| crystal | symmetry | functional | result |
|---|---|---|---|
| BiMgNi2O6 | R3, #146 | r2SCAN+U | number of 6s electrons per bismuth atom in filled states 1.0; normalized first moment of the occupied Bi 6s projected density of states about E_F -9.69 eV; number of 6p electrons per bismuth atom in filled states 1.1; normalized first moment of the occupied Bi 6p projected density of states about E_F -5.01 eV; number of 3d electrons per nickel atom in filled states 8.1; normalized first moment of the occupied Ni 3d projected density of states about E_F -3.37 eV |
| Na2TlInS4 | P2/m, #10 | DFT-r2SCAN | number of 6s electrons per thallium atom in filled states 1.1; band center ε_6s − E_VBM of occupied Tl states -5.82 eV; number of 6p electrons per thallium atom in filled states 1.5; number of 5s electrons per indium atom in filled states 0.9; band center ε_5s − E_VBM of occupied In states -5.43 eV; number of 5p electrons per indium atom in filled states 1.5 |
| Ru2ZnSi2 | P4/mbm, #127 | DFT-r2SCAN | number of 4d electrons per ruthenium atom in filled states 7.7; normalized first moment of the occupied Ru 4d projected density of states about E_F -3.10 eV; number of 3d electrons per zinc atom in filled states 10; normalized first moment of the occupied Zn 3d projected density of states about E_F -7.84 eV; number of 3p electrons per silicon atom in filled states 2.8; normalized first moment of the occupied Si 3p projected density of states about E_F -4.75 eV |
| Sc4AgGa3 | P4/mmm, #123 | DFT-r2SCAN | number of 4p electrons per gallium atom in filled states 2.6; normalized first moment of the occupied Ga 4p projected density of states about E_F -2.46 eV |
| Ca2TaMoO6 | P2_1/m, #11 | r2SCAN+U | number of 5d electrons per tantalum atom in filled states 2.4; band center ε_5d − E_VBM of occupied Ta states -5.60 eV; number of 4d electrons per molybdenum atom in filled states 4.1; band center ε_4d − E_VBM of occupied Mo states -2.88 eV; number of 2p electrons per oxygen atom in filled states 5.1; band center ε_2p − E_VBM of occupied O states -4.03 eV |
| La3Ni2Si4 | C2/m, #12 | DFT-r2SCAN | number of 3p electrons per silicon atom in filled states 2.9; normalized first moment of the occupied Si 3p projected density of states about E_F -2.80 eV |
| RbK2AmV2O8 | P-3m1, #164 | DFT-r2SCAN | number of 5f electrons per americium atom in filled states 6.2; band center ε_5f − E_VBM of occupied Am states -0.71 eV; number of 3d electrons per vanadium atom in filled states 3.0; band center ε_3d − E_VBM of occupied V states -4.91 eV; number of 2p electrons per oxygen atom in filled states 4.8; band center ε_2p − E_VBM of occupied O states -3.88 eV |
| Ca3Y9Al18CrSiO48 | P1, #1 | r2SCAN+U | number of 4d electrons per yttrium atom in filled states 1.1; band center ε_4d − E_VBM of occupied Y states -2.44 eV; number of 3p electrons per aluminum atom in filled states 0.7; band center ε_3p − E_VBM of occupied Al states -3.21 eV; number of 3d electrons per chromium atom in filled states 3.9; band center ε_3d − E_VBM of occupied Cr states -3.74 eV |
| Zr2TiC2 | C2/m, #12 | DFT-r2SCAN | number of 4d electrons per zirconium atom in filled states 2.9; number of 3d electrons per titanium atom in filled states 2.7; normalized first moment of the occupied Ti 3d projected density of states about E_F -1.90 eV; number of 2p electrons per carbon atom in filled states 3.3; normalized first moment of the occupied C 2p projected density of states about E_F -2.99 eV |
| Hf4Rh7Sn6 | Im-3m, #229 | DFT-r2SCAN | number of 5p electrons per tin atom in filled states 2.8; normalized first moment of the occupied Sn 5p projected density of states about E_F -3.94 eV |
| La4GaGe3 | Pmm2 | DFT-r2SCAN | number of 5d electrons per lanthanum atom in filled states 2.1; normalized first moment of the occupied La 5d projected density of states about E_F -1.76 eV; number of 4f electrons per lanthanum atom in filled states 0.1; normalized first moment of the occupied La 4f projected density of states about E_F -1.48 eV; number of 4s electrons per gallium atom in filled states 1.1; normalized first moment of the occupied Ga 4s projected density of states about E_F -5.95 eV |
| C9H10AsNO4 | P-1, #2 | r2SCAN+rVV10 | number of 4p electrons per arsenic atom in filled states 1.5; band center ε_4p − E_VBM of occupied As states -5.62 eV; number of 2p electrons per oxygen atom in filled states 4.9; band center ε_2p − E_VBM of occupied O states -3.44 eV; number of 2p electrons per nitrogen atom in filled states 3.7; band center ε_2p − E_VBM of occupied N states -5.86 eV |
| Tl4CrBr6 | P4/mnc, #128 | r2SCAN+U+rVV10 | number of 6s electrons per thallium atom in filled states 1.9; band center ε_6s − E_VBM of occupied Tl states -4.47 eV; number of 6p electrons per thallium atom in filled states 0.9; number of 3d electrons per chromium atom in filled states 4.6; band center ε_3d − E_VBM of occupied Cr states -1.88 eV; number of 4p electrons per bromine atom in filled states 5.4 |
| KTb2CuS4 | Cmcm, #63 | DFT-r2SCAN | number of 3p electrons per potassium atom in filled states 6.0; band center ε_3p − E_VBM of occupied K states -13.57 eV; number of 5d electrons per terbium atom in filled states 1.9; number of 3d electrons per copper atom in filled states 9.7; band center ε_3d − E_VBM of occupied Cu states -1.83 eV; number of 3p electrons per sulfur atom in filled states 4.9 |
| V2Mo4Al3C3 | C2/c, #15 | DFT-r2SCAN | number of 3d electrons per vanadium atom in filled states 3.9; normalized first moment of the occupied V 3d projected density of states about E_F -2.65 eV; number of 4d electrons per molybdenum atom in filled states 5.2; normalized first moment of the occupied Mo 4d projected density of states about E_F -3.49 eV; number of 3p electrons per aluminum atom in filled states 2.2; normalized first moment of the occupied Al 3p projected density of states about E_F -3.64 eV |
| La2PdGa3 | Fmmm, #69 | DFT-r2SCAN | number of 5d electrons per lanthanum atom in filled states 2.0; normalized first moment of the occupied La 5d projected density of states about E_F -2.06 eV; number of 4f electrons per lanthanum atom in filled states 0.1; normalized first moment of the occupied La 4f projected density of states about E_F -1.40 eV; number of 4d electrons per palladium atom in filled states 9.2; normalized first moment of the occupied Pd 4d projected density of states about E_F -3.05 eV |